First-principles data

Compound, Symmetry, Case, Functional, Remark, Result
InP(110) with an Ag2O(110) overlayer, -, -, r2SCAN+rVV10 with HSE06 band edges, -, valence offset (film less substrate) -0.0556 eV; conduction offset (film less substrate) -0.407 eV
LaAlF6, #225, -, r2SCAN, -, lowest optical phonon at the zone centre (negative if imaginary) -27.23 cm⁻¹; mean electronic relative permittivity 1.905; long-wavelength refractive index (mean over directions) 1.380; birefringence (extraordinary less ordinary index) 0.000
Tl2FeF5, P4/mmm, -, HSE06, -, net magnetic moment 0.0 μB per atom
MgZr2O5, #63, temperature: 300, Boltzmann equation in the hybrid HSE06, -, "mean lattice thermal conductivity at 300 K by the Boltzmann equation in HSE06 9.40 W/(m K); lattice thermal conductivity in its worst direction at 300 K by the Boltzmann equation in HSE06 8.00 W/(m K); ratio of the best direction's lattice thermal conductivity to the worst's at 300 K by the Boltzmann equation in HSE06 1.27; mean width of the phonons, as a share of their frequency, at 300 K by the Boltzmann equation in HSE06 2.68 %; share of the lattice thermal conductivity that is tunnelling between modes at 300 K by the Boltzmann equation in HSE06 4.97 %"
MnB2GeO6, #148, "Cd substitutional on B (Cd_B), substitution level 1/8", PBEsol, -, net spin moment of the cell 19 μB; largest spin moment on one atom 4.334 μB
Zr4CoAg, #123, -, r2SCAN, -, bulk modulus 111 GPa
Sc2Zr2O7, #12, -, GW (G₀W₀@r2SCAN), -, calculated least direct gap 6.59 eV; quasiparticle weight at valence top 0.76; quasiparticle weight at conduction bottom 0.82; calculated band gap with spin-orbit coupling 6.57 eV; calculated least direct gap with spin-orbit coupling 6.59 eV
CuGa2AsSe2, #119, -, HSE06 with spin-orbit coupling, -, excess of the least direct gap over the band gap by HSE06 with spin-orbit coupling 0.00 eV; narrowing of HSE06's band gap by spin-orbit coupling 0.08 eV
Zr2RuPtBi2, #122, -, r2SCAN, -, electron Frohlich coupling 0.164; electron polaron binding 4.3 meV; electron polaron mass 0.22 m_e; hole Frohlich coupling 0.273; hole polaron binding 7.2 meV; mean longitudinal polar phonon 26 meV
CsLaFeS3, P21/m, -, r2SCAN+rVV10, -, energy above hull 68 meV/atom; cohesive energy 4.81 eV/atom; density 3.86 g/cm³
SmAsSe, P4/nmm, -, r2SCAN, has imaginary modes, most imaginary phonon frequency -230 cm-1
La3YSi4O13, #2, -, r2SCAN, -, bulk modulus 96 GPa
Mg2CoRh5B2, #127, -, r2SCAN, -, resistivity times mean free path along worst axis 31.3 ×10⁻¹⁶ Ω m²; spin polarisation of current 7 %
Au3AgIn3Sn2, #20, -, HSE06, -, density of states within about 0.4 eV of the Fermi level 0.325 states/eV per atom
Li5RhO4, #10, -, r2SCAN shifted to the HSE06 gap, -, refractive index at 589 nm (at 42° from c) 2.01; refractive index at 589 nm (at 43° from a) 2.07; refractive index at 589 nm (along b) 2.12
V2Cr3Ge, #194, -, r2SCAN, -, field gradient Vzz (V) -1.96 ×10²¹ V/m²; field gradient's asymmetry (V) 0.00; quadrupole coupling size (V) 2.47 MHz; highest NQR line (V) 0.529 MHz; field gradient Vzz (Cr) 4.93 ×10²¹ V/m²; field gradient's asymmetry (Cr) 0.81